DFT results

[the study of a defect (r²SCAN, against HSE06's band edges)] NdO4Ta in P2_1/c, Vac_O center: defect's formation energy in mid-gap, under the growth that favours it = -1.24 eV
[r²SCAN] CsTlRhF6 in P312: field gradient Vzz (Rh) = 0.198 ×10²¹ V/m², field gradient's asymmetry (Rh) = 0.00, field gradient Vzz (F) = 14.5 ×10²¹ V/m², field gradient's asymmetry (F) = 0.37
[r²SCAN+rVV10] Co5MoRhTa in P4/mmm: volume = 11.8 Å³/atom
[r²SCAN] Ba3Mg2O12SrTe2 in R3m: gap slope with pressure = 59.2 meV/GPa, calculated gap slope with log volume = -7.59 eV, hydrostatic bulk modulus = 128 GPa
[Boltzmann equation in the hybrid HSE06, with Cd's mass set to 40.1] ordered Cd0.125Zn0.875O in P3m1, temperature: 300, mass of: Cd, mass: 40.1: share of the heat-carrying phonons' scattering that is by four-phonon collisions at 300 K by the Boltzmann equation in HSE06, with one element's mass changed = 10.0 %, free path beyond which half of the heat is carried at 300 K by the Boltzmann equation in HSE06, with one element's mass changed = 136.3 nm, lattice thermal conductivity along a at 300 K by the Boltzmann equation in HSE06, with one element's mass changed = 26.42 W/(m K), lattice thermal conductivity along b at 300 K by the Boltzmann equation in HSE06, with one element's mass changed = 26.42 W/(m K), lattice thermal conductivity along c at 300 K by the Boltzmann equation in HSE06, with one element's mass changed = 28.97 W/(m K)
[SevenNet-0 (machine-learned potential)] ordered ScTe0.5Se0.5 in P6_3/mmc, Cl_Te center, substituted fraction x = 1/8: substitution energy = 0.33 eV
[r²SCAN+D4] AsBeRb in P6_3/mmc: mean electron mass = 0.37 m_e
[r²SCAN+U] Cs3F9Ni2Tl in P-3m1: sizes of spin moments (with spin-orbit coupling, Tl) = 0.21 μB, sizes of spin moments (with spin-orbit coupling, Ni) = 1.71 μB
[r²SCAN] CuMnS4V in Imma: rms displacement along one axis at 298 K (Cu) = 0.094 Å, rms displacement along one axis at 298 K (Mn) = 0.080 Å, rms displacement along one axis at 298 K (V) = 0.091 Å, rms displacement along one axis at 298 K (S) = 0.083 Å
[r²SCAN+rVV10] AgBr6Hg2Li in R-3: mean electron mass = 0.35 m_e
[r²SCAN] O19Sc2Zr8 in P-4m2 (remark: without LO-TO splitting): top optical phonon = 701 cm-1
[r²SCAN+rVV10 with HSE06 band edges] I4/mcm AgAuF4(100) on Fd-3m Ge(100), fit 2: valence offset (film less substrate) = -1.82 eV, conduction offset (film less substrate) = -0.191 eV
[DD-RSH-CAM with spin-orbit coupling] Be2CuGaS4 in I-42m: calculated band gap = 4.01 eV
[r²SCAN] Co2CrNi9 in P4/mmm: volume = 10.8 Å³/atom
[r²SCAN+DMFT at 600 K with a fixed double counting, paramagnetic] GaGeMn2 in I4/mmm, double counting: fixed, kelvin: 600: paramagnet's gap by DMFT = 0.0 eV, paramagnet's largest lasting local moment along one axis by DMFT = 2.79 μB, largest instantaneous local moment along one axis by DMFT = 3.14 μB
[r²SCAN+rVV10] NdPdBi in F-43m: mean Bader charge (Nd) = 1.55 e, mean Bader charge (Pd) = -0.95 e, mean Bader charge (Bi) = -0.60 e